First-principles data

Within DFT-r2SCAN, Sr6Mg3Zn (P21/m) is found to have a plasma frequency of 1.81 eV, a rms Fermi velocity of 2.26 ×10⁵ m/s, a resistivity times mean free path of 37.7 ×10⁻¹⁶ Ω m², a lowest plasma frequency of 1.69 eV, a highest plasma frequency of 1.95 eV and a resistivity times mean free path along best axis of 33.1 ×10⁻¹⁶ Ω m².
Within GW (G₀W₀@HSE06), In₂GaAlSe₄ (C2) is found to have a computed smallest direct gap of 2.630 eV.
A gallium–tungsten defect pair (Ga$_\text{Zn}$–W$_\text{In}$) in ZnGaInO$_{4}$ (P2/m, no. 10) (an ordered alloy) was studied in DFT-r2SCAN, where its binding energy (positive if they attract) (Ga_Zn(+1) + W_In(+2) → Ga_Zn–W_In(+3)) equals -0.61 eV and its binding energy (positive if they attract) (Ga_Zn(+1) + W_In(+1) → Ga_Zn–W_In(+2)) equals -0.35 eV.
Within DFT-HSE06, MgYAu2 (Amm2) (remark: without LO-TO splitting) is found to have a top optical phonon of 191 cm⁻¹.
Within DFT-HSE06, substitutional Er on the Co site at the CoSi$_{2}$(001)/Si(001) interface (7-fold model) (1.69×10¹⁴ per cm²) (remark: another sort of site lies lower; a coarse k-mesh; a lone dopant may differ; an idealized interface; the same calculation in r2SCAN failed its lab check) is found to have a shift of the electron barrier (doped less clean) of -0.46 eV.
Si on O's site in B-Ta2O5 (C2/c) (site 4e at 0 0.1 0.25) was studied in r²SCAN with HSE06 band edges, where its unpaired electrons (charge +4) equals 0.00, its unpaired electrons (charge +2) equals 0.00 and its unpaired electrons (charge +1) equals 1.
Within DFT-r2SCAN, Pt$_{2}$La$_{2}$Sb (P4/mbm, no. 127) is found to have a states at Fermi level with spin-orbit coupling of 0.65 per eV per atom.
Within DFT-r2SCAN, InPt$_{2}$Sc$_{2}$ (P4/mbm, no. 127) is found to have a computed band gap with spin-orbit coupling of 0.00 eV.
CoMnY$_{2}$Ge$_{2}$C (Cm, no. 8) was studied in DFT-r2SCAN, where its resistivity times mean free path along worst axis equals 79.3 ×10⁻¹⁶ Ω m².
kesterite-type SnZnCu$_{2}$S$_{4}$ was studied in r²SCANh, where its computed smallest direct gap equals 1.253 eV.
NbIrZnO$_{6}$ (P4$_{2}$nm, no. 102) was studied in DFT-HSE06, where its computed band gap equals 1.40 eV.
Sn$_{2}$MgCaO$_{6}$ (R3, no. 146) was studied in HSE06+BSE, where its refractive index at 589 nm with excitons equals 2.033.